Computed values

Cu₂SbTe₂ (P6₃/mmc, #194) by r2SCAN+rVV10 => Cu 3d orbital occupancy per atom 9.7, occupied Cu 3d band center relative to the Fermi level -3.49 eV, Sb 5s orbital occupancy per atom 1.9, occupied Sb 5s band center relative to the Fermi level -9.34 eV, Sb 5p orbital occupancy per atom 3.2, occupied Sb 5p band center relative to the Fermi level -4.10 eV
manganese selenite (P2₁/c, #14) by r2SCAN+U => Mn 3d orbital occupancy per atom 5.1, occupied Mn 3d band centre relative to the VBM -2.48 eV, Se 4p orbital occupancy per atom 2.1, occupied Se 4p band centre relative to the VBM -5.89 eV, O 2p orbital occupancy per atom 4.9, occupied O 2p band centre relative to the VBM -3.90 eV
Ru₄MnTi₃ (P4/mmm, #123) by r2SCAN => Ti 3d orbital occupancy per atom 2.8, occupied Ti 3d band center relative to the Fermi level -2.50 eV, Mn 3d orbital occupancy per atom 5.5, occupied Mn 3d band center relative to the Fermi level -2.78 eV, Ru 4d orbital occupancy per atom 7.4, occupied Ru 4d band center relative to the Fermi level -2.64 eV
C₁₃H₁₇BrCl₂N₂OPtS (P1̄, #2) by r2SCAN+rVV10 => N 2p orbital occupancy per atom 3.0, occupied N 2p band centre relative to the VBM -5.63 eV, H 1s orbital occupancy per atom 0.6, occupied H 1s band centre relative to the VBM -5.64 eV, Pt 5d orbital occupancy per atom 8.6, occupied Pt 5d band centre relative to the VBM -2.03 eV